Computed values

compound, space group, functional, "constant-volume heat capacity (Cv, 50 K) [J/(mol K)]", "constant-volume heat capacity (Cv, 100 K) [J/(mol K)]", "constant-volume heat capacity (Cv, 200 K) [J/(mol K)]", "constant-volume heat capacity (Cv, 298 K) [J/(mol K)]", "constant-volume heat capacity (Cv, 600 K) [J/(mol K)]", "constant-volume heat capacity (Cv, 1000 K) [J/(mol K)]", expt.
Ba₂SeF₂, I4/mmm, r2SCAN+rVV10, 44.5, 83.0, 110.0, 117.5, 123.0, 124.0, -
Mg₂ScCr₃S₈, R-3m, DFT (r2SCAN), 43, 144, 265, 307, 337, 344, -
Sr₂FeF₆, P2₁/c, r2SCAN+U, 44.1, 109.8, 177.3, 199.8, 217.8, 222.3, -
PbFCl-type strontium fluorochloride (SrClF), -, DFT (r2SCAN), 18.6, 44.7, 64.2, 69.6, 73.5, 74.4, -
Sr2SnO2S2, C2/m, DFT (r2SCAN), 40.6, 89.6, 135.8, 153.3, 168.7, 172.2, -
ScPtSi, Pnma, DFT (r2SCAN), 18.0, 41.1, 61.5, 68.1, 73.2, 74.1, -
ZrGeSeS3, Cmc21, r2SCAN+rVV10, 31.8, 78.6, 121.2, 135.0, 145.8, 148.2, -
Eu₂Cu₆P₅, I4/mmm, DFT (r2SCAN), 103, 202, 278, 302, 318, 322, -
potassium bicarbonate (KHCO3), P2₁/c, r2SCAN+rVV10, 24.0, 51.0, 71.4, 85.2, 113.4, 130.8, -
Sr₄PdO₆, R-3c, DFT (r2SCAN), 43, 111, 195, 231, 262, 270, -
ZnIn₂Se₂S₂, C2, r2SCAN+rVV10, 58.1, 108.5, 150.5, 162.4, 171.5, 173.6, -
Rb₃W₂Cl₉, P6₃/mmc, r2SCAN+U+rVV10, 151, 244, 311, 330, 344, 347, -
Cs₂NaLi₂I₅, C2/m, r2SCAN+rVV10, 151, 198, 231, 240, 247, 249, -
NaHgF3, P213, DFT (r2SCAN), 32.0, 69.5, 103.5, 114.0, 122.0, 123.5, -
MgZnSeS, P3m1, DFT (r2SCAN), 25.2, 54.8, 82.0, 90.8, 97.6, 98.8, -
γ-lithium thiophosphate (Li3PS4), -, DFT (r2SCAN), 32.0, 76.0, 138.4, 165.6, 189.6, 196.0, -
orthorhombic CuFe₂S₃, -, DFT (r2SCAN), 36.0, 75.6, 118.8, 133.8, 145.2, 148.2, -
spinel MgGa2O4, Fd-3m, DFT (r2SCAN), 9.8, 39.2, 96.6, 128.8, 160.3, 169.4, -
Cu₂GaCrO₄, P-3m1, r2SCAN+U, 26.4, 61.6, 117.6, 150.4, 184.0, 193.6, -
BaSrMg₂F₈, I-4, DFT (r2SCAN), 65, 144, 226, 258, 288, 295, -
zirconium titanate (ZrTiO4), P2/c, DFT (r2SCAN), 9.0, 36.0, 83.4, 109.8, 137.4, 145.2, ZrTiO4 (Pbcn): heat capacity = 114 J/(mol K) (298 K)
Hf3Cu4Ge2, P-62m, DFT (r2SCAN), 64.8, 146.7, 198.9, 212.4, 221.4, 223.2, -
hafnium(IV) nitride (Hf3N4), C2/m, DFT (r2SCAN), 25.2, 57.4, 103.6, 131.6, 161.0, 169.4, -
CdZnTeSe, Cc, r2SCAN+rVV10, 42.8, 74.4, 92.0, 96.0, 98.8, 99.6, -
TiSn₂O₆, P4₂/mnm, DFT (r2SCAN), 17.1, 58.5, 127.8, 166.5, 206.1, 217.8, -
Cr2MoSiO6, P1, r2SCAN+U, 12, 51, 129, 176, 226, 241, -
AsPO₅, P2₁2₁2₁, DFT (r2SCAN), 7.7, 30.8, 77.0, 107.1, 149.1, 164.5, -
MgP₂, P4₃2₁2, DFT (r2SCAN), 11.7, 29.7, 53.7, 63.6, 71.7, 73.8, -
InSiSe₃, P-31m, r2SCAN+rVV10, 42.5, 79.0, 105.0, 114.5, 122.0, 123.5, -
MgCo3MnO8, C2, r2SCAN+U, 14, 53, 153, 221, 292, 312, -
YRhB₄, Pbam, DFT (r2SCAN), 9.0, 33.6, 73.8, 100.8, 133.2, 143.4, -
γ-selenium dioxide (SeO2), -, r2SCAN+rVV10, 13.5, 28.5, 46.5, 56.4, 68.4, 72.3, SeO2 (P42/mbc): heat capacity = 13.937 cal/(mol K) (298 K)